First-principles data

cubic Li2AgSb (F-43m) (gap: HSE06, wavelength: 365, period: 100, width: 30, height: 150) was studied in an index that was given by hand (remark: with an index that was given by hand), where its wire grid polarizer contrast ratio at 365 nm equals 63.1 dB, its WGP transmission T (λ = 365 nm) equals 58 %, its n (film, λ = 365 nm) equals 3.95 and its film k at 365 nm equals 2.47.
Within r2SCAN+rVV10, a Fm-3m NbC(100)/P2_1/m Ta2Se3(10-1) stack is found to have a work of separation per unit area of 0.866 J/m^2, a shortest nearest-neighbor distance across the interface of 2.76 Å and a junction contact potential of -0.854 eV.
rhombohedral ZrNb2Fe4Si (R3m) was studied in GGA-PBEsol, where its density equals 8.13 g/cm^3, its decomposition energy ΔEd (compound minus competing phases) equals 46 meV/atom and its Fermi-level density of states equals 0.97 per eV per atom.
Within GGA-PBEsol, rhombohedral RbSr2O6I (R-3) is found to have an enthalpy of formation of -1.8 eV per atom.
rhombohedral SiAsSe3 (R-3) was studied in r2SCAN + SOC, where its Sa (undoped, 900 K) equals -196 uV/K and its intrinsic Scc(900 K) equals 334 uV/K.
Within PBEsol+DMFT, NbGe (P63/mmc) is found to have a maximum long-time d-shell magnetic moment in the paramagnetic phase of 0.211 μB, a largest instantaneous d-shell magnetic moment of 1.768 μB and a quasiparticle mass enhancement of 1.173.
A Mg dopant on a Sc site (next to 12 Al, 3 La and 1 Sc) in monoclinic LaSc3Al8 (Cm) (1 in 9) was studied in HISS, where its DOS near EF (about ±0.4 eV) equals 0.420 states/eV per atom.
A (11-21)-oriented surface of hexagonal TiSn2 (P6_222) was studied in RPBE, where its RPBE adsorption energy of N equals -1.15 eV.
Within Stillinger-Weber (force field), rhombohedral CdHgZn2Te4 (R3m) is found to have a lowest Γ-point phonon frequency excluding acoustic modes (imaginary reported as negative) of 30.80 1/cm.
A neutral Mo monovacancy (site 1 of 3) in rhombohedral WMo7 (R-3m) (32-atom cell) was studied in r2SCAN+SOC (remark: doubtful), where its DOS near EF (about ±0.4 eV) equals 0.559 states/eV per atom.
tetragonal MgTaPtAu (P4mm) (1 + 1 superlattice) was studied in TPSS, where its V/N equals 17 A^3/atom.
monoclinic La2RuCuZn (P2_1/m) was studied in r2SCAN meta-GGA, where its interband ε2 at 0.5 eV equals 66, its interband ε2 at 0.75 eV equals 56, its interband ε2 at 1 eV equals 44, its interband ε2 at 1.25 eV equals 34, its interband ε2 at 1.5 eV equals 28 and its interband ε2 at 2 eV equals 25.
tetragonal CaRuAl4Si2 (P4/mmm) was studied in r2SCAN meta-GGA, where its interband ε2 at 3 eV equals 19 and its interband ε2 at 5 eV equals 8.9.
A (111)-oriented surface of orthorhombic PBr7 (phosphorus heptabromide) (Pnma) (outermost layer Br, subsurface Br and 2 Br) was studied in r2SCAN+rVV10, where its offset of occupied surface levels above the VB edge equals 0.29 eV and its tensile surface stress τ averaged over in-plane directions equals 0.2 N/m.
cubic SrAu4Sn12 (Im-3) was studied in r2SCAN meta-GGA, where its DOS(EF) (with SOC) equals 0.36 per eV per atom.
Within r2SCAN+rVV10 with HSE06 band edges, a Cl monovacancy in monoclinic NbSeCl3 (P2/c) (site 4g at 0.36 0.29 0.07) is found to have a ZPL energy for electron capture by the +1 charge state of 1.06 eV, an E_rel (e⁻ capture at q = +1) of 0.25 eV, a mean phonon energy ħω for electron capture at q = +1 of 30 meV, a lower limit of the Huang-Rhys parameter for electron capture at q = +1 of 8.3, a classical CC-diagram barrier to nonradiative electron trapping by a defect of charge +1 of 0.64 eV and a PL peak position for radiative electron capture by the +1 charge state of 0.80 eV.